Simulation summary

crystal; space group; method; Kurtz–Perry effective second-harmonic generation coefficient d_KP [pm/V]; maximum SHG coefficient d for parallel pump and harmonic polarizations [pm/V]; Miller's rule coefficient Δ [pm/V]
beryllium ammonium phosphate; Pna2_1; r2SCAN meta-GGA; 0.30; 0.42; 0.096